Computed values

At the hybrid DFT (HSE06) level, NiMgTl2F6 (Fm-3m) shows a computed Eg (direct) of 4.72 eV and a computed Eg (with SOC) of 4.66 eV.